Calculated properties

Within LDA, SnSi3 (P-4m2, no. 115) is found to have a volume of the conventional unit cell of 90.98 Å³ and a number of formula units Z of 1.

Tm(SeO3)F (P21/c, no. 14) was studied in r²SCAN+rVV10, where its volume of the conventional unit cell (24 atoms) equals 305.8 Å³.

HfRh (P4/mmm, no. 123) was studied in r2SCAN, where its volume of the conventional unit cell equals 34.23 Å³ and its number of atoms in the cell equals 2.

Within PBEsol, In3Ga3N4As2 (P3m1, no. 156) is found to have a volume of the conventional unit cell (12 atoms) of 202.3 Å³.